DFT results

PET-OMat-S (machine-learned potential) run on CoAg (P-6m2) finished: conventional cell volume = 29.10 Å³, number of formula units Z = 1
DFT (PBEsol) run on Sr2TiMoO6 (P4/mmm) finished: conventional cell volume = 120.2 Å³, number of formula units Z = 1, volume per atom = 12.02 Å³
DFT (r2SCAN) run on SrAuO2 (Cmmm) finished: conventional cell volume (16 atoms) = 249.8 Å³, volume per atom = 15.61 Å³
DFT (r2SCAN) run on Sc2Pd3AgSi4 (P4/nmm) finished: conventional cell volume (Z = 2) = 327.2 Å³
DFT (PBEsol) run on Ge6SSe3Te2 (Pmm2) finished: conventional cell volume = 275.9 Å³, number of atoms in the cell = 12
r²SCAN+rVV10 run on VAg₄TlO₄ (#216) finished: conventional cell volume = 650.0 Å³, number of atoms in the cell = 40, volume per atom = 16.25 Å³
Tersoff (force field) run on SiGe (#146) (remark: doubtful: it relaxed to a cell whose proportions differ from the given one's by over 8%) finished: conventional cell volume (hexagonal axes) = 462.9 Å³, number of formula units Z = 12, volume per atom = 19.29 Å³
DFT (r2SCAN) run on InHf₅N₆ (#12) finished: conventional cell volume (24 atoms) = 280.7 Å³
DFT (r2SCAN) run on VSc₃O₆ (#146) finished: conventional cell volume (hexagonal axes) = 339.9 Å³, number of formula units Z = 3
r²SCAN+D3(BJ)-ATM run on Al₃Ca₂Se₆ (#12) finished: conventional cell volume (22 atoms) = 501.0 Å³, volume per atom = 22.77 Å³
hybrid DFT (HSE06) run on Al₄CuNi₂ (#166) finished: conventional cell volume (hexagonal axes) = 312.5 Å³, number of atoms in the cell = 21
DFT (r2SCAN) run on AlInV₄C₂ (#187) finished: conventional cell volume = 100.4 Å³, number of formula units Z = 1
DFT (r2SCAN) run on Cu₂Mo₅ (#12) finished: conventional cell volume (Z = 2) = 206.5 Å³
r²SCAN+rVV10 run on SnSr₂ (#62) finished: conventional cell volume = 451.2 Å³, number of atoms in the cell = 12
HSE06+D3 run on ScOI (#12) finished: conventional cell volume (24 atoms) = 545.3 Å³, volume per atom = 22.72 Å³
DFT (r2SCAN) run on PbS₂ (#58) finished: conventional cell volume (6 atoms) = 168.9 Å³